With r²SCAN, with independent particles, we obtain for TaNb2C3 [C2/m] (gap: HSE06, wavelength: 343, period: 94, width: 28, height: 141) a n (film, λ = 343 nm) of 3.44 and a film extinction coefficient at 343 nm of 1.67.